Task: estimate the PBEsol+DMFT result for Ta2PtTi3 (R-3m).
Answer: largest lasting moment of a d shell in the paramagnet 0.085 μB, largest instantaneous moment of a d shell 1.614 μB and mass enhancement of the quasiparticles 1.093

Q: What does PBEsol+DMFT give for Br substituting for S in 1T-VS2 (P-3m1) (1 in 18)?
A: The largest lasting moment of a d shell in the paramagnet is 0.538 μB and the largest instantaneous moment of a d shell is 1.882 μB.

Q: What does PBEsol+DMFT give for PdCuAsO (P4/nmm, No. 129) (-0.75% biaxial strain in the (001) plane)?
A: The largest lasting moment of a d shell in the paramagnet is 0.392 μB, the largest instantaneous moment of a d shell is 0.863 μB and the mass enhancement of the quasiparticles is 1.704.

Q: What does PBEsol+DMFT give for ZnMoF6 (P4/mmm, No. 123) (P4/mmm order with 33% unlike pairs)?
A: The largest lasting moment of a d shell in the paramagnet is 2.765 μB and the largest instantaneous moment of a d shell is 2.898 μB.